Simulation summary

We ran r2SCAN+rVV10 with HSE06 band edges on Ge on B's site in Sn5(BF4)F9 (P21/c) (in the growth that favours it most) and found that its midgap formation energy is 0.65 eV.
We ran r2SCAN with HSE06 band edges on a lanthanum antisite on the gallium site in La2GaN3 (C2/c) (assuming phase equilibrium with the bulk decomposition products) and found that its E_form at the VBM (q = +2) is 1.79 eV, its E_form at the VBM (q = +1) is 2.08 eV, its E_form at the VBM (q = 0) is 2.85 eV, its E_form at the VBM (q = -1) is 5.62 eV and its E_form at the VBM (q = -2) is 7.96 eV.
When Ta2RuPtSn2 (I-42d) is calculated with DFT (r2SCAN), the energy separation between the two highest valence bands is 0.00 eV.
When YRhZnSi2 (I-4m2) is calculated with hybrid DFT (HSE06), the calculated band gap is 0.00 eV.
We ran r2SCAN+rVV10 on Cs3RuCl7 (P4/mbm) and found that its maximum spin moment within an atomic sphere is 1.35 μ_B and its ΔE (lowest non-altermagnetic order minus lowest altermagnetic order) is -4.6 meV per magnetic atom.
We ran r2SCAN+rVV10 with HSE06 band edges on orthorhombic PtO2(010) deposited on zinc-blende AlSb(110) and found that its valence band discontinuity ΔE_v (positive if higher in the film) is -0.73 eV and its conduction band discontinuity ΔE_c (positive if higher in the film) is -0.17 eV.
When Y2RuNiZn (Imm2) (biaxially strained by -2% in the (001) plane) is calculated with rev-vdW-DF2, the mean density of states in a window of roughly ±0.2 eV centred on E_F is 0.614 states/eV per atom.
We ran r2SCAN+rVV10 on GaSnBrCl2 (P21/m) and found that its electron effective mass is 0.69 m_0.
When CeCr(PO4)2 (P-3) is calculated with r2SCAN+U, the stiffness matrix element C11 is 123 GPa, the stiffness matrix element C12 is 3.4 GPa, the stiffness matrix element C13 is 62.4 GPa, the stiffness matrix element C33 is 193 GPa, the stiffness matrix element C44 is 80.1 GPa and the stiffness matrix element C14 is 21.4 GPa.
We ran DFT (r2SCAN) on Mg3TaPt4 (P4/mmm) and found that its ⟨q_Bader⟩(Mg) is 1.61 e, its ⟨q_Bader⟩(Ta) is 1.33 e and its ⟨q_Bader⟩(Pt) is -1.54 e.
When CaSnSb (P4/nmm) is calculated with r2SCAN+rVV10 (remark: metallic, and in good metals electrons carry most of the heat), the Pugh's ratio B/G is 1.82, the v_l is 3.62 km/s, the S-wave velocity V_S is 2.04 km/s, the mean sound speed is 2.27 km/s, the T_D is 216 K and the minimum lattice thermal conductivity κ_min is 0.44 W/(m·K).
We ran r2SCAN-L on MgSnN2O8 (C2/m) and found that its calculated E_g^dir is 2.231 eV.
When a zinc antisite on the antimony site in Ba2ZnSb2 (Ibam) is calculated with hybrid DFT (HSE06), the double donor level (2+/1+) above E_v is 0.12 eV, the double donor level (2+/1+) below E_c is 0.68 eV, the donor level (1+/0) above E_v is 0.57 eV, the donor ionization energy (1+/0) is 0.23 eV, the acceptor ionization energy (0/1-) is 0.69 eV and the acceptor level (0/1-) below E_c is 0.11 eV.
We ran r2SCAN+rVV10 on Cs4HfSe4 (I-42m) and found that its E_form is -1.53 eV atom⁻¹.
When LaPTe (P21/m) is calculated with r2SCAN+rVV10, the shortest P–P distance is 2.41 Å, the nearest-neighbour bond length d(La–P) is 2.97 Å and the nearest-neighbour bond length d(La–Te) is 3.20 Å.
We ran DFT (r2SCAN) on a potassium–zirconium defect pair (K_i–Zr_Si) in alpha-quartz silica (P3221) (remark: the host may rearrange around Zr_Si–K_i(-1); Zr_Si–K_i(-1) may not be converged) and found that its metastable acceptor ionization energy (0/1-) is 5.56 eV.